Computed values

Formula & Space group & Functional & net μ$_{spin}$ (SOC) [μB per formula unit] \\
\hline
Nb6InBi & Pm-3 & r2SCAN & 0.73 \\
Ba5NiAu & C2/c & r2SCAN & 0.57 \\
Sc4Sn & Imma & r2SCAN & 3.17 \\
hexagonal La$_6$NiTe$_2$ & P$\bar{6}$2m, No. 189 & r2SCAN+rVV10 & 0.43 \\